Simulation summary

[r2SCAN+rVV10] half-Heusler GdPtBi: unit cell volume = 302.3 Å³, number of atoms in the cell = 12
[GGA-PBEsol] PbCdS2 (space group R-3m): unit cell volume (hexagonal axes, 12 atoms) = 270.8 Å³, volume per atom = 22.57 Å³
[GGA-PBEsol] LiCo2O4 (space group Imma) (remark: not the ground state): unit cell volume (Z = 4) = 250.5 Å³
[r²SCAN] TiTa5C6 (space group C2/m): unit cell volume = 263.0 Å³, number of atoms in the cell = 24